ZrTi$_2$Ni$_3$PdAs$_4$ (space group Pm); r²SCAN; volume of the conventional unit cell (Z = 1): 171.9 Å³
MgPtCuSn (space group F-43m); GGA-PBEsol; volume of the conventional unit cell: 259.1 Å³; number of formula units Z: 4; volume per atom: 16.19 Å³
Cd$_3$Se$_2$Te (space group P3m1); bond-order (force field); volume of the conventional unit cell (Z = 1): 177.3 Å³; volume per atom: 29.55 Å³
Hf4Ni7Ge6 (space group Im-3m); GGA-PBE; volume of the conventional unit cell: 493.0 Å³; number of formula units Z: 2; volume per atom: 14.50 Å³
K$_2$COS$_2$·2H$_2$O (space group P1); r²SCAN; volume of the conventional unit cell: 183.5 Å³; number of atoms in the cell: 12
KYGe$_4$ (space group R-3m); r²SCAN; volume of the conventional unit cell (hexagonal axes): 457.0 Å³; number of formula units Z: 3
AgMg$_2$InSe$_4$ (space group Cm); r²SCAN; volume of the conventional unit cell (16 atoms): 433.0 Å³
Zr$_2$Be$_2$SiB (space group P-62m); r²SCAN; volume of the conventional unit cell (Z = 6): 473.4 Å³
W$_3$P (space group Pm-3n); PET-MAD-S 1.6 (machine-learned potential); volume of the conventional unit cell: 117.2 Å³; number of atoms in the cell: 8
Ru$_5$Pt$_4$ (space group I4/mmm); r²SCAN; volume of the conventional unit cell (18 atoms): 256.7 Å³
SrSnO$_3$ (space group R-3c); r2SCAN-L; volume of the conventional unit cell (hexagonal axes, Z = 6): 402.6 Å³; volume per atom: 13.42 Å³
Ba$_8$Y$_4$CuW$_3$O$_{24}$ (space group I4/mmm); r2SCAN+U; volume of the conventional unit cell: 1198 Å³; number of atoms in the cell: 80